Task: estimate the r2SCAN+U result for cubic rubidium nickel fluoride.
Answer: separation of the two highest valence bands in the VBM spin channel 0.00 eV

Q: What does r2SCAN+U give for alluaudite-type Na2MnFe2(PO4)3?
A: The separation of the two highest valence bands in the VBM spin channel is 0.01 eV.